Computed values

With r²SCAN+U, we obtain for Bi2MgMnO6 [R3] a formation energy per atom of -1.87 eV atom⁻¹. With DFT-r2SCAN, we obtain for GaCsOCl₂ [Pbcm, orthorhombic] a formation energy per atom of -1.96 eV atom⁻¹. Calculations on TiTa4C5 [I4/m] with DFT-r2SCAN yield a formation energy per atom of -0.79 eV atom⁻¹. Calculations on AlCuK₂F₆ [I4/mmm, tetragonal] with DFT-r2SCAN yield a formation energy per atom of -3.03 eV atom⁻¹. Calculations on VTaHfC₂ [R3m, rhombohedral] with DFT-r2SCAN yield a formation energy per atom of -0.69 eV atom⁻¹. Calculations on MgB₂C₂ [Pnnm, orthorhombic] with DFT-r2SCAN yield a formation energy per atom of -0.22 eV atom⁻¹. With PET-OMAD-S (machine-learned potential), we obtain for GaAlN₂ [I4̄2d, tetragonal] a formation energy per atom of -1.04 eV atom⁻¹. When La2Al2O6 (R-3c) is measured, the formation enthalpy is -3588 kJ/mol (298 K). Calculations on cubic AlLaO₃ with DFT-r2SCAN yield a formation energy per atom of -3.62 eV atom⁻¹. With DFT-r2SCAN, we obtain for ScClF2 [P4/mmm] a formation energy per atom of -3.62 eV atom⁻¹. With r²SCAN+rVV10, we obtain for AlCdF₅ [Immm, orthorhombic] a formation energy per atom of -3.28 eV atom⁻¹. With DFT-r2SCAN, we obtain for Sn₂Ni₃Sb₂ [C2/m, monoclinic] (remark: doubtful: it includes the strain energy of another functional's geometry) a formation energy per atom of -0.14 eV atom⁻¹. Calculations on Mn₂CoAgSe₄ [I4̄, tetragonal] with DFT-r2SCAN yield a formation energy per atom of -0.55 eV atom⁻¹. Calculations on VHgAgO₄ [C2, monoclinic] with DFT-PBE yield a formation energy per atom of -1.27 eV atom⁻¹. Calculations on InCu₂Ni [F4̄3m, cubic] with DFT-PBEsol yield a formation energy per atom of -0.02 eV atom⁻¹. With DFT-PBE, we obtain for PtSiO₄ [Cmcm, orthorhombic] a formation energy per atom of -1.38 eV atom⁻¹. Calculations on Li2PdH3 [R-3m] with DFT-r2SCAN yield a formation energy per atom of -0.34 eV atom⁻¹.